Simulation summary

The (011) surface of SrAu2 (space group Imma) was studied in PBE, where its work function Φ equals 3.46 eV.
Within r2SCAN, the (111) surface of AuCu3-type YTl3 (space group Pm-3m) is found to have a work function Φ of 3.77 eV.
The (110) surface of Sr2Pd2In (space group C2/c) was studied in r2SCAN, where its work function Φ equals 2.26 eV.
Within r2SCAN, a NbZrGe(103) slab (space group Pnma) is found to have a work function Φ of 4.01 eV.
Within r2SCAN, the (10-17) surface of YThN2 (space group R-3m) is found to have a work function Φ of 2.41 eV.
Within r2SCAN, the (110) surface of B2 YMg (space group Pm-3m) is found to have a work function Φ of 3.65 eV.
A sheet of WNbS2Se2 (space group Cm) (2 layers) was studied in PBE+D3(BJ), where its work function Φ equals 5.66 eV.
Within PBE, a gamma2′-CdAu(001) slab is found to have a work function Φ of 4.41 eV.
a SnLaLi(110) slab (space group F-43m) was studied in PBE, where its work function Φ equals 2.73 eV.
The (010) surface of LaTc4Si2 (space group Cmmm) (another cut) was studied in PBE, where its work function Φ equals 2.14 eV.
Within revPBE, a Zn2CrTe3(010) slab (space group Imm2) (19.8 Å film) is found to have a work function Φ of 4.75 eV.
Within r2SCAN, a CuCaSi(10-12) slab (space group P63/mmc) is found to have a work function Φ of 3.92 eV.
A sheet of ReWS4 (+2% biaxial strain in its plane) was studied in MS2, where its work function Φ equals 4.40 eV.
Within optB88-vdW, a Pt2Ge3(001) slab (space group Pnma) (9.3 Å film) is found to have a work function Φ of 4.79 eV.
a GeO2(001) slab (space group I41/amd) (11.4 Å film) was studied in PBEsol, where its work function Φ equals 6.66 eV. Experiment gives GeO2 (rutile, P42/mnm) a work function of 5.5 eV.
a NiS2(100) slab (space group Fd-3m) (no spin) was studied in r²SCAN+rVV10, where its work function Φ equals 5.10 eV.